Calculated properties

| Crystal | Space group | Theory | Remark | Result |
|---|---|---|---|---|
| ZnCo2O4 | Fd-3m | r²SCAN+rVV10 | - | unit cell volume 519.7 Å³; number of formula units Z 8 |
| Rb₂CuF₅ | P4/mmm | HSE06 | not the ground state | unit cell volume (Z = 1) 151.7 Å³ |
| In₂GaAs₃ | Cc | PET-OMat-S+D3(BJ) (machine-learned potential) | - | unit cell volume (24 atoms) 637.7 Å³; volume per atom 26.57 Å³ |
| InBPSb | Pmm2 | PBEsol | - | unit cell volume (8 atoms) 164.1 Å³; volume per atom 20.52 Å³ |
| BaAuAl₂ | R-3m | r²SCAN | - | unit cell volume (hexagonal axes) 313.7 Å³; number of formula units Z 3 |
| inverse spinel Fe₂TiO₄ | Imma | PBE+D3 | D3 may have made this false | unit cell volume (Z = 4) 296.2 Å³ |
| CsCl-type LuZn | - | PBEsol | - | unit cell volume 40.52 Å³; number of atoms in the cell 2; volume per atom 20.26 Å³ |
| RhCu₇ | P-6m2 | GFN1-xTB (tight binding) | - | unit cell volume 120.7 Å³; number of atoms in the cell 8; volume per atom 15.08 Å³ |